r2SCAN+DMFT at 600 K with a fixed double counting gives tetragonal Zr2MnB2 (P4/mbm, #127) a visible light transmittance of a 10 nm metal film (DMFT) of 21 %, a PM-phase bandgap E_g in the DMFT calculation of optical spectra of 0.0 eV, a DMFT optical spectral weight below 0.5 eV relative to band theory of 96 %, an α_DMFT(λ = 5000 nm) of 25.3 per μm, a reflectance at a wavelength of 5000 nm from dynamical mean-field theory of 82 % and an α_sol (flat surface, DMFT) of 44.3 %.